formula  symmetry  functional  density [g/cm³]  decomposition energy (negative if stable) [meV per atom]  atomisation energy per atom [eV per atom]
(H3O)2NaAl3F12  R-3m  r²SCAN+rVV10  2.41  5  4.56